HfZrO4 in Pc, Si on Hf's site next to Ta on Hf's site, an ordered alloy | r2SCAN meta-GGA (remark: some electrons of Si_Hf–Ta_Hf(-2) may be the host's own) | metastable (2-/3-) level relative to the valence band maximum 4.49 eV
baddeleyite-type HfO2, Si-Sr pair (SiHf–SrHf) | r2SCAN meta-GGA (remark: some electrons of Si_Hf–Sr_Hf(-4) may be the host's own) | metastable (3-/4-) level relative to the valence band maximum 4.73 eV